Formula, Symmetry, System, Method, Result
CSi5, "I-4m2, No. 119", "(001) biaxial strain, ε = +2.25%", PET-OMAD-S (machine-learned potential), E(ε) − E(0) 8.785 meV atom⁻¹; average in-plane stress (σxx + σyy)/2 (tensile > 0) 3.778 GPa
IrMgO6Rh2, "R3, No. 146", temperature: 600 K, r2SCAN, upper cut-off frequency enclosing 50% of the integrated spectral thermal conductivity κ(ω) for 100 nm grains 93 1/cm; upper cut-off frequency enclosing 90% of the integrated spectral thermal conductivity κ(ω) for 100 nm grains 182 1/cm
Ca8Ga2In, "Immm, No. 71", -, r2SCAN, first-neighbor distance r(Ca–Ga) 3.19 Å; minimum Ca–Ca interatomic distance 3.25 Å; first-neighbor distance r(Ca–In) 3.45 Å
Al3AuNb2, "P6_3/mmc, No. 194", -, r2SCAN, rigidity modulus 106 GPa; Young's modulus 262 GPa; transverse contraction ratio 0.24; volumetric mass density 8.03 g cm⁻³; bulk modulus of elasticity 166 GPa; universal anisotropy 0.02